When monoclinic Rh<sub>2</sub>La<sub>3</sub>Ca<sub>2</sub> (No. 12) is calculated with r2SCAN, the width of hyperbolic range is 0.00 eV and the mean interband ε2 from 800 to 2500 nm is 36.